- P-62m TaN(10-11) on I41/a SrWO4(001): r2SCAN+rVV10 with HSE06 band edges (remark: this method failed a lab check: a barrier's change between two metals on one substrate) n-SBH 0.63 eV, p-SBH 5.32 eV
- Ta2C/α-Ga2O3(0001) interface: r2SCAN with HSE06 band edges (remark: this method failed its lab check) n-SBH -0.04 eV, p-SBH 4.66 eV
- ScNiSi on Si(001): r2SCAN with HSE06 band edges (remark: this method failed its lab check) n-SBH 0.17 eV, p-SBH 0.95 eV
- LaCu2/ZnO(0001) interface: r2SCAN with HSE06 band edges (remark: this method failed its lab check) n-SBH 0.04 eV, p-SBH 2.46 eV
- I4/mcm Mo2B(001) on Fd-3m Ge(100): r2SCAN+rVV10 with HSE06 band edges (remark: this method failed a lab check: a barrier's change between two metals on one substrate) n-SBH 0.563 eV, p-SBH 0.107 eV
- Nb3Au2/CdZnTe2(001) interface: r2SCAN with HSE06 band edges (remark: this method failed its lab check) n-SBH 0.63 eV, p-SBH 0.85 eV
- Sn in place of Ge at the interface of NiGe(101) on Ge(111), 1.79×10¹⁴ per cm²: r²SCAN (remark: an idealized interface; this method failed its lab check) electron Schottky barrier height 0.24 eV, hole barrier height 0.12 eV
- hexagonal NiSb(10-10) on a cubic MgS(100) substrate: r2SCAN+rVV10 with HSE06 band edges (remark: this method failed a lab check: a barrier's change between two metals on one substrate) n-SBH 2.21 eV, p-SBH 1.62 eV
- ML GaSe in contact with Ta2Se: r2SCAN+rVV10 with HSE06 band edges (remark: this method failed a lab check: a barrier's change between two contacts, against spectra) n-SBH 0.519 eV, p-SBH 2.469 eV
- Sc_Ni at the NiSi2(110)/Si(110) interface, at a coverage of 1.59 × 10¹⁴ atoms cm⁻²: r²SCAN (remark: another sort of site lies lower; a lone dopant may differ; an idealized interface; this method failed its lab check) electron Schottky barrier height 0.17 eV, hole barrier height 0.61 eV
- Al on AlAs(001): r2SCAN with HSE06 band edges (remark: this method failed a lab check: a barrier's change between two contacts on one III–V crystal; this method failed a lab check: a barrier's change between two nitrides or other such compounds on Si or Ge) n-SBH 0.86 eV, p-SBH 1.13 eV [experimental value: Al on AlAs: Schottky barrier for electrons 0.97 eV (single crystal, film, (100) face, MBE (3x1) surface), Schottky barrier for holes 1.11 eV (film, (100) face, p-type, MBE-grown, I-V)]
- rhombohedral PdCoO2(01-12) on a hexagonal CdBr2(0001) [4H polytype] substrate: r2SCAN+rVV10 with HSE06 band edges (remark: this method failed a lab check: a barrier's change between two metals on one substrate) n-SBH 0.70 eV, p-SBH 3.19 eV
- orthorhombic NiGe(011) on a trigonal CaMg2N2(10-11) substrate: r2SCAN+rVV10 with HSE06 band edges (remark: this method failed a lab check: a barrier's change between two metals on one substrate) n-SBH 1.48 eV, p-SBH 1.82 eV
- monolayer SnSe2 on PdBi2: r2SCAN+rVV10 with HSE06 band edges (remark: this method failed a lab check: a barrier's change between two contacts, against spectra) n-SBH 0.0622 eV, p-SBH 1.37 eV
- P63/mmc PtSn(10-11) on R-3c TeO3(11-20): r2SCAN+rVV10 with HSE06 band edges (remark: this method failed a lab check: a barrier's change between two metals on one substrate) n-SBH -0.235 eV, p-SBH 3.38 eV
- cubic Cu(111) on a GaSe(0001) (P-6m2) substrate: r2SCAN+rVV10 with HSE06 band edges (remark: this method failed a lab check: a barrier's change between two metals on one substrate) n-SBH 0.445 eV, p-SBH 1.34 eV [experimental value: Cu on GaSe: Schottky barrier for holes 0.68 eV (single crystal, internal photoemission)]
- orthorhombic HfSi(110) on a rhombohedral BiAlO3(11-20) substrate: r2SCAN+rVV10 with HSE06 band edges (remark: this method failed a lab check: a barrier's change between two metals on one substrate) n-SBH 0.625 eV, p-SBH 3.06 eV
- amorphous Sc0.8Zr0.2O1.6 on monolayer WSe2: r2SCAN with hybrid band edges (remark: a learned potential made the glass; this method failed its lab check) CBO (Sc0.8Zr0.2O1.6 relative to WSe2) 1.737 eV, VBO (barrier for holes) 2.249 eV
- rhombohedral LiPb(01-12) on a cubic ScNiSb(110) substrate: r2SCAN+rVV10 with HSE06 band edges (remark: this method failed a lab check: a barrier's change between two metals on one substrate) n-SBH 0.29 eV, p-SBH 0.07 eV
- ScPt3/4H-SiC(000-1) interface: r2SCAN with HSE06 band edges (remark: this method failed its lab check) n-SBH 1.08 eV, p-SBH 2.06 eV
- ML WSi2N4 in contact with Pt3Sn(111): r2SCAN+rVV10 with HSE06 band edges (remark: this method failed a lab check: a barrier's change between two contacts, against spectra) n-SBH 1.32 eV, p-SBH 1.37 eV
- tetragonal Mo2N(100) on a cubic ZnS(110) substrate: r2SCAN+rVV10 with HSE06 band edges (remark: this method failed a lab check: a barrier's change between two metals on one substrate) n-SBH 1.16 eV, p-SBH 2.24 eV
- NbCo2Ga/3C-SiC(110) interface: r2SCAN with HSE06 band edges (remark: this method failed its lab check) n-SBH 0.70 eV, p-SBH 1.52 eV
- trigonal HfTe2(0001) on a tetragonal ZnSnAs2(110) substrate: r2SCAN+rVV10 with HSE06 band edges (remark: this method failed a lab check: a barrier's change between two metals on one substrate) n-SBH 0.52 eV, p-SBH 0.13 eV
- cubic GdSb(100) on a tetragonal OsAl2(001) substrate: r2SCAN+rVV10 with HSE06 band edges (remark: this method failed a lab check: a barrier's change between two metals on one substrate; 4f levels left out) n-SBH 0.32 eV, p-SBH 0.72 eV
- Zn/SiGe(110) interface: r2SCAN with HSE06 band edges n-SBH 0.702 eV, p-SBH 0.333 eV
- In(101) on BeAl2O4(101) (olivine structure): r2SCAN+rVV10 with HSE06 band edges n-SBH 4.11 eV
- hexagonal Tl(0001) on a rhombohedral In5Cl9(01-12) substrate, coincidence cell 2: r2SCAN+rVV10 with HSE06 band edges (remark: this method failed a lab check: a barrier's change between two metals on one substrate) n-SBH 0.485 eV, p-SBH 3.20 eV
- V2AlC/F-terminated diamond(110) interface: r2SCAN with HSE06 band edges (remark: this method failed its lab check) n-SBH 1.24 eV, p-SBH 4.06 eV
- HfRh/diamond(100) interface: r2SCAN with HSE06 band edges (remark: this method failed its lab check) n-SBH 4.04 eV, p-SBH 1.26 eV
- orthorhombic FeAl6(100) on a tetragonal AgInS2(101) substrate: r2SCAN+rVV10 with HSE06 band edges (remark: this method failed a lab check: a barrier's change between two metals on one substrate) n-SBH 0.05 eV, p-SBH 1.40 eV
- Fd-3m LaNi2(111) on F-43m AlSb(111)A, fit 3: r2SCAN+rVV10 with HSE06 band edges (remark: this method failed a lab check: a barrier's change between two metals on one substrate) n-SBH 0.715 eV, p-SBH 0.839 eV